[r2SCAN] Ba5Ca4 (I4/mmm): energy above hull = 21 meV/atom, cohesive energy = 2.04 eV/atom, states at Fermi level = 0.67 per eV per atom, unenhanced Sommerfeld coefficient = 14.22 mJ/(mol K²), density = 2.78 g/cm³
[r²SCAN+rVV10] Ba2AgSb2 (C2/m): energy above hull = 51 meV/atom, cohesive energy = 3.64 eV/atom, states at Fermi level = 0.013 per eV per atom, unenhanced Sommerfeld coefficient = 0.15 mJ/(mol K²), density = 6.01 g/cm³, formation energy with spin-orbit coupling = -0.995 eV/atom
[r2SCAN] orthorhombic Mg3Hf2Ni2 (Cmmm, orthorhombic): energy above hull = 29 meV/atom, cohesive energy = 4.14 eV/atom, states at Fermi level = 0.41 per eV per atom, unenhanced Sommerfeld coefficient = 6.86 mJ/(mol K²), density = 6.91 g/cm³, formation energy with spin-orbit coupling = -0.260 eV/atom
[r2SCAN] orthorhombic Mo3Mn (Cmmm, orthorhombic): energy above hull = 72 meV/atom, cohesive energy = 4.96 eV/atom, states at Fermi level = 0.79 per eV per atom, unenhanced Sommerfeld coefficient = 7.48 mJ/(mol K²), density = 9.41 g/cm³
[r2SCAN] La2Ru3PtGe4 (P-4m2): energy above hull = 21 meV/atom, cohesive energy = 5.59 eV/atom, states at Fermi level = 0.46 per eV per atom, unenhanced Sommerfeld coefficient = 10.9 mJ/(mol K²), density = 9.37 g/cm³, formation energy with spin-orbit coupling = -0.793 eV/atom
[r²SCAN+rVV10] cubic AuSnTe (P213, cubic): energy above hull = 0.0 meV/atom, cohesive energy = 3.46 eV/atom, states at Fermi level = 0.36 per eV per atom, unenhanced Sommerfeld coefficient = 2.52 mJ/(mol K²), density = 9.50 g/cm³, formation energy with spin-orbit coupling = -0.199 eV/atom
[r2SCAN] tetragonal U6Mn (I4/mcm, tetragonal): energy above hull = 126 meV/atom, cohesive energy = 5.05 eV/atom, states at Fermi level = 1.88 per eV per atom, unenhanced Sommerfeld coefficient = 31.01 mJ/(mol K²), density = 17.97 g/cm³, formation energy with spin-orbit coupling = 0.061 eV/atom; vs experiment: Sommerfeld coefficient 98.7 mJ/(mol K²), density 17.4 g/cm³ (theoretical density)
[r2SCAN] orthorhombic VMnPd4 (Pmmm, orthorhombic): energy above hull = 33 meV/atom, cohesive energy = 4.40 eV/atom, states at Fermi level = 0.60 per eV per atom, unenhanced Sommerfeld coefficient = 8.58 mJ/(mol K²), density = 10.04 g/cm³